compound; space group; case; theory; remark; result
SrPb2(BO3)2; P-3, No. 147; -; r²SCAN+rVV10; -; "calculated minimum vertical gap between the valence and conduction bands 3.67 eV; calculated SOC-corrected band gap 3.50 eV"
YAlSi2; P-3m1, No. 164; -; DFT (r2SCAN); metallic, and in good metals electrons carry most of the heat; "electronic thermal conductivity LσT at room temperature (Wiedemann–Franz) 29 W/m·K; ratio of bulk to shear moduli (K/G) 2.06; longitudinal wave velocity 6.19 km s⁻¹; v_t 3.36 km s⁻¹; Debye sound velocity v_D 3.75 km s⁻¹; Debye temperature θ_D 414 K; minimum lattice contribution to the thermal conductivity 0.99 W/m·K"
a-AlN; -; -; r²SCAN+rVV10; "a learned potential made the glass; this method failed its lab check; its conductivities tend to be low"; κ_AF(600 K) 2.05 W/m·K
β-RbMnCl3·2H2O; -; -; r²SCAN+U; "has imaginary modes; without LO-TO splitting"; ω_max(Γ) 3635 cm^-1
Ca3BiP; Pnma; holes; r²SCAN + SOC; The undoped crystal's own electrons and holes change the coefficient by 10 μV/K or more up to 10¹⁸ per cm³ at 900 K, and the second set's often at heavier doping and lower temperature too. Those values hang on the gap, and on giving electrons and holes the same relaxation time. r2SCAN usually makes a gap too narrow; "maximum power factor per unit relaxation time (PF/τ) at room temperature 4.1 ×10¹⁰ W/(m K² s); maximum power factor per unit relaxation time (PF/τ) at 600 K 11 ×10¹⁰ W/(m K² s); maximum power factor per unit relaxation time (PF/τ) at 900 K 15 ×10¹⁰ W/(m K² s)"
Sr7CaIr2O12; R32, No. 155; -; DFT (r2SCAN); -; effective mass of electrons 5.10 m_0
Ca3RuO6; R-3, No. 148; -; DFT (r2SCAN); metallic, and in good metals electrons carry most of the heat; "ratio of bulk to shear moduli (K/G) 2.57; longitudinal wave velocity 6.73 km s⁻¹; v_t 3.40 km s⁻¹; Debye sound velocity v_D 3.82 km s⁻¹; Debye temperature θ_D 475 K; minimum lattice contribution to the thermal conductivity 1.3 W/m·K"
Sc3Zr3RuTe2; P-62m, No. 189; -; DFT (r2SCAN); -; "Bader partial charge averaged over Sc sites 1.31 e; Bader partial charge averaged over Zr sites 0.83 e; Bader partial charge averaged over Ru sites -2.88 e; Bader partial charge averaged over Te sites -1.78 e"
mercury tungstate (HgWO4); C2/c, No. 15; at 600 K; DFT (r2SCAN); -; "cutoff frequency for 50% of the phonon heat transport 46 cm^-1; cutoff frequency for 90% of the phonon heat transport 470 cm^-1"
YCoRu; Imma, No. 74; -; DFT (r2SCAN); -; "ħω_p (intraband, unscreened) 3.80 eV; minimum unscreened ħω_p over polarizations 3.10 eV; energy of the lowest plasmon mode 9.42 eV; plasmonic figure of merit −ε′/ε″ at 633 nm 0.20; solar absorptivity of the opaque material 37 %; VLT (10 nm film) 18 %"
HfZrSi2; Pmc21, No. 26; -; DFT (r2SCAN); -; K_0 154 GPa
Y4NSe2S; P2/m; -; DFT (r2SCAN); -; "average Bader volume of Y 15.3 Å3; average Bader volume of N 18.5 Å3; average Bader volume of Se 30.6 Å3; average Bader volume of S 25.9 Å3"
LaBi3Te6; P21/m, No. 11; Zr(La) defect, in the growth that favours it most; r²SCAN+rVV10 with HSE06 band edges; -; "E_f(q = +2, E_F = E_VBM) 0.50 eV; E_f(q = +1, E_F = E_VBM) 0.35 eV; E_f(q = 0, E_F = E_VBM) 1.23 eV; E_f(q = -1, E_F = E_VBM) 2.57 eV"
BaSi4O9; P321; Al on Si's site, site 1a at 0 0 0, in the growth that favours it most; r²SCAN with HSE06 band edges; -; "E_f(q = +2, E_F = E_VBM) 1.98 eV; E_f(q = +1, E_F = E_VBM) 1.06 eV; E_f(q = 0, E_F = E_VBM) 1.12 eV; E_f(q = -1, E_F = E_VBM) 2.72 eV"
TiV; P4/nmm; -; r²SCAN + SOC; -; "Ti orbital moment for magnetization along [110] -0.009 Bohr magnetons; V orbital moment for magnetization along [110] -0.019 Bohr magnetons; m_orb(V) for M ∥ c -0.018 Bohr magnetons"
cubic zirconium oxysulfide; -; N(S) defect; r²SCAN with HSE06 band edges; -; "ε(3+/2+) − E_v 0.27 eV; E_c − ε(3+/2+) 3.27 eV; ε(2+/+) − E_v 0.60 eV; E_c − ε(2+/+) 2.94 eV; ε(+/-) − E_v 1.00 eV; E_c − ε(+/-) 2.54 eV"
Pt2SSe3; -; In(Pt) defect (next to 6 Se) in a sheet, 1 in 12; EV93; doubtful: the moment doesn't fit the electron count, so bands are partly filled on this k-mesh; "calculated width of the largest electronic gap close to E_F 1.290 eV; calculated energy separation between the highest filled and lowest empty states 0.000 eV"
SrNiN; Pnma, No. 62; -; DFT (r2SCAN); -; "fractional change in magnetic moment per fractional change in volume 0.68; incompressibility K 75.4 GPa"
Mn2Ag2AlS6; C2/m; (110) surface, 9.7 Å film; PBEsol+DMFT; -; "largest long-lived d-shell local moment in the paramagnetic state 3.631 Bohr magnetons; largest equal-time local magnetic moment of any d shell 3.787 Bohr magnetons"
Sr2K2NiO2Se2; I4/mmm, No. 139; -; DFT (r2SCAN); -; softest optical mode frequency at q = 0 (negative if unstable) -40.11 cm^-1
tetradymite-type Bi2TeSe2; -; p-type carriers; HSE06 + SOC; -; "maximum power factor per unit relaxation time (PF/τ) at room temperature 14 ×10¹⁰ W/(m K² s); maximum power factor per unit relaxation time (PF/τ) at 600 K 43 ×10¹⁰ W/(m K² s); maximum power factor per unit relaxation time (PF/τ) at 900 K 88 ×10¹⁰ W/(m K² s)"
PtV3O9; C2/c, No. 15; -; DFT (r2SCAN); -; magnetic moment on the platinum atom 0.22 Bohr magnetons
K2UOSe3; Immm, No. 71; -; r²SCAN+rVV10; -; effective mass of electrons 3.20 m_0
La2SnS5; Pbam, No. 55; -; GW (G₀W₀@HSE06); -; "calculated minimum vertical gap between the valence and conduction bands 1.02 eV; Z_VBM 0.76; quasiparticle weight at the conduction band minimum 0.80; calculated SOC-corrected band gap 0.88 eV; calculated smallest same-k valence-to-conduction gap with SOC 1.02 eV"